r²SCAN run on TiCu₂P₂ (P3̄m1) finished: unscreened free-carrier plasma energy ħω_p = 2.48 eV, smallest principal Drude plasma energy ħω_p = 2.18 eV, position of the lowest plasmon resonance = 19.46 eV, solar absorptivity of the opaque material = 47 %, luminous transmittance of a 10 nm thick film = 20 %, spectral width of the hyperbolic regime = 0.00 eV
r²SCAN+rVV10 run on PtSn₂Bi₂Se₂ (C2/m) finished: unscreened free-carrier plasma energy ħω_p = 3.33 eV, smallest principal Drude plasma energy ħω_p = 2.16 eV, position of the lowest plasmon resonance = 15.94 eV, solar absorptivity of the opaque material = 46 %, luminous transmittance of a 10 nm thick film = 19 %, spectral width of the hyperbolic regime = 0.00 eV
r²SCAN run on Y₂RuZn₆ (P3̄m1) finished: unscreened free-carrier plasma energy ħω_p = 3.49 eV, smallest principal Drude plasma energy ħω_p = 3.43 eV, position of the lowest plasmon resonance = 13.91 eV, solar absorptivity of the opaque material = 40 %, luminous transmittance of a 10 nm thick film = 17 %, spectral width of the hyperbolic regime = 0.00 eV